Simulation summary

crystal & symmetry & method & remark & result \\
\hline
tetragonal CuGa2Ti & P4/mmm, #123 & r2SCAN+rVV10 & - & unit cell volume (Z = 1) 56.40 Å³ \\
HfZrTaS6 & P3m1 & rev-vdW-DF2 & - & unit cell volume (9 atoms) 189.5 Å³ \\
trigonal CuGa2S4 & P-3m1, #164 & rVV10 & - & volume of the conventional unit cell 143.0 Å³; number of atoms in the cell 7 \\
orthorhombic ScSnZr2 & Cmcm, #63 & DFT-r2SCAN & - & unit cell volume (Z = 4) 381.4 Å³; volume per atom 23.84 Å³ \\
CaCu3B & P4mm & r2SCAN+rVV10 & - & cell volume (5 atoms) 68.42 Å³ \\
monoclinic CIY & C2/m, #12 & PBE+D3(BJ) & - & volume of the unit cell (12 atoms) 286.0 Å³ \\
K3NaIn4Te8 & P422 & PET-OMAD-S (machine-learned potential) & - & volume of the unit cell 519.2 Å³; number of formula units Z 1 \\
orthorhombic Al2AsB2N3 & Pmm2, #25 & rVV10 & - & unit cell volume 114.8 Å³; number of formula units Z 1 \\
CrB-type yttrium monosilicide & Cmcm, #63 & r2SCAN+rVV10 & - & volume of the unit cell (8 atoms) 172.6 Å³ \\
Sr2ZrTiO6 & Amm2 & MACE-MPA-0 (machine-learned potential) & - & unit cell volume 271.7 Å³; number of formula units Z 2 \\
rhombohedral ordered Ga0.8Al0.2As & R3m, #160 & DFT-r2SCAN & - & cell volume V (hexagonal axes) 683.3 Å³; number of atoms in the cell 30 \\
antifluorite potassium telluride & - & DFT (LDA) & - & conventional cell volume 500.6 Å³; number of formula units Z 4; volume per atom 41.72 Å³ \\
tetragonal AlAsGa2P2 & I-4m2, #119 & DFT-r2SCAN & - & volume of the unit cell (Z = 2) 255.8 Å³ \\
trigonal N2SZr2 & P-3m1, #164 & HISS & - & unit cell volume 71.71 Å³; number of atoms in the cell 5 \\
Rb2Pb2H5Br & P4/mmm & PET-MAD-S 1.6 (machine-learned potential) & - & volume of the conventional unit cell 236.2 Å³; number of formula units Z 1; volume per atom 23.62 Å³ \\
CrRu2Si & Fm-3m & DFT-r2SCAN & not the ground state & cell volume V 204.0 Å³; number of formula units Z 4 \\
tetragonal AgCu2Se4V & P-42m, #111 & BLYP & - & cell volume (8 atoms) 220.9 Å³ \\
rhombohedral S6Sb4Se2Si & R3m, #160 & DFT-PBEsol & - & volume of the conventional unit cell (hexagonal axes) 1013 Å³; number of atoms in the cell 39 \\
hexagonal Bi2CTi2Tl & P6_3/mmc, #194 & DFT-r2SCAN & - & cell volume V 255.6 Å³; number of atoms in the cell 12 \\
HfTa2SiC4 & R3m & DFT-r2SCAN & - & unit cell volume (hexagonal axes, 24 atoms) 259.9 Å³ \\
monoclinic Ga2Ni3Sn2 & Cm, #8 & SevenNet-l3i5 (machine-learned potential) & - & unit cell volume 230.0 Å³; number of atoms in the cell 14; volume per atom 16.43 Å³ \\
hexagonal Ca4Cl6O & P6_3mc, #186 & DFT-r2SCAN & - & cell volume V 486.4 Å³; number of formula units Z 2 \\
hexagonal MoSTe & P6_3mc, #186 & DFT (LDA) & - & conventional cell volume 120.5 Å³; number of atoms in the cell 6; volume per atom 20.09 Å³ \\
rhombohedral Al4As4CdS & R3m, #160 & DFT-r2SCAN & - & volume of the unit cell (hexagonal axes, 30 atoms) 698.1 Å³; volume per atom 23.27 Å³ \\
monoclinic Br2InNaS & C2/c, #15 & r2SCAN+rVV10 & - & cell volume 1164 Å³; number of atoms in the cell 40; volume per atom 29.11 Å³ \\
orthorhombic Au2CaS4Si & I222, #23 & PET-MAD-S 1.6 (machine-learned potential) & - & unit cell volume (Z = 2) 375.8 Å³; volume per atom 23.49 Å³ \\
tetragonal FeMn3Se5 & I-4m2, #119 & DFT-r2SCAN & - & conventional cell volume 387.5 Å³; number of formula units Z 2 \\
Sc3Y2Al3N8 & Cm & DFT-PBE & - & unit cell volume 371.2 Å³; number of formula units Z 2 \\
orthorhombic La2NbO7Ti & Ama2, #40 & DFT (LDA) & - & unit-cell volume 565.0 Å³; number of formula units Z 4 \\
cubic Na3PO4 (tribasic sodium phosphate) & P-43n, #218 & DFT-r2SCAN & - & cell volume V (Z = 2) 204.3 Å³ \\
tetragonal As4Pt4Zr3 & I-42m, #121 & DFT-r2SCAN & - & unit cell volume 458.1 Å³; number of atoms in the cell 22; volume per atom 20.82 Å³ \\
monoclinic OSb2Se2 & C2/m, #12 & r2SCAN+rVV10 & - & cell volume (Z = 4) 480.2 Å³; volume per atom 24.01 Å³ \\